Calculated properties

Task: estimate the r²SCAN result for YGa3S6 (R3).
Answer: magnetic moment 0.00 μB per atom

Q: What does r²SCAN give for Cu3Ti2Hf2 (#191)?
A: The magnetic moment is 0.00 μB per atom.

Q: What does r2SCAN+rVV10 give for Hg2SbF6 (#65)?
A: The magnetic moment is 0.00 μB per atom.

Task: estimate the PBEsol result for VMnBiO5 (#2).
Answer: magnetic moment 0.00 μB per atom

Task: estimate the r²SCAN result for PbNbSe2 (P-6m2).
Answer: magnetic moment 0.00 μB per atom

Q: What does r²SCAN give for K2NiF4-type rubidium tetrafluorozincate?
A: The magnetic moment is 0.00 μB per atom.

Task: estimate the r²SCAN result for Hf3Lu2Ca3O12 (#1).
Answer: magnetic moment 0.00 μB per atom

Task: estimate the optB86b-vdW result for AuGeAs (C2).
Answer: magnetic moment 0.00 μB per atom

Q: What does r²SCAN give for CaLaPt2Sb2 (P-3m1)?
A: The magnetic moment is 0.00 μB per atom.

Q: What does r²SCAN give for CuLi5S3 (#156)?
A: The magnetic moment is 0.00 μB per atom.

Q: What does r²SCAN give for Ti2O3F2 (#65)?
A: The magnetic moment is 0.00 μB per atom.

Task: estimate the r²SCAN result for In4LiF5 (#87).
Answer: magnetic moment 0.00 μB per atom

Task: estimate the r²SCAN result for GaMg2B2 (#194).
Answer: magnetic moment 0.00 μB per atom

Q: What does r2SCAN+D4 give for hafnium nitride chloride (#129)?
A: The magnetic moment is 0.00 μB per atom.

Task: estimate the r2SCAN+rVV10 result for Bi2Ga3Te6 (P-3m1).
Answer: magnetic moment 0.00 μB per atom

Task: estimate the r²SCAN result for Mo2HfTe2O12 (#114).
Answer: magnetic moment 0.00 μB per atom

Q: What does r2SCAN+rVV10 give for BiMgAcAs (#139) (remark: the magnetic order is undecided)?
A: The magnetic moment is 0.14 μB per atom.

Q: What does r²SCAN give for Ti4CaN5 (#166)?
A: The magnetic moment is 0.00 μB per atom.

Task: estimate the r²SCAN result for Ba3FeN3 (P63/m).
Answer: magnetic moment 0.00 μB per atom

Task: estimate the r²SCAN result for RbAu (P42/nmc).
Answer: magnetic moment 0.00 μB per atom

Task: estimate the r²SCAN result for ZnCaSi (#216).
Answer: magnetic moment 0.00 μB per atom

Q: What does r²SCAN give for SnScNa (#129)?
A: The magnetic moment is 0.00 μB per atom.

Q: What does r2SCANh give for AgLu3SiS7 (#173)?
A: The magnetic moment is 0.00 μB per atom.

Q: What does r²SCAN give for Mo3Zn2O8 (#186)?
A: The magnetic moment is 0.00 μB per atom.

Q: What does r²SCAN give for KCa3C2O6F3 (#150)?
A: The magnetic moment is 0.00 μB per atom.

Q: What does r²SCAN give for BeVAsO6 (P1)?
A: The magnetic moment is 0.00 μB per atom.

Q: What does PBEsol give for CaMgAl (Imma)?
A: The magnetic moment is 0.00 μB per atom.

Task: estimate the rev-vdW-DF2 result for FeOCl (P2/c).
Answer: magnetic moment 0.00 μB per atom

Task: estimate the HSE06 result for BaAg2SiO4 (I-42m).
Answer: magnetic moment 0.00 μB per atom

Q: What does r²SCAN give for La2Y2OsBr4 (C2/c)?
A: The magnetic moment is 0.00 μB per atom.

Task: estimate the r²SCAN result for Ca4Sb2BrCl (#119).
Answer: magnetic moment 0.00 μB per atom

Q: What does r²SCAN give for TaZrScB6 (#187)?
A: The magnetic moment is 0.00 μB per atom.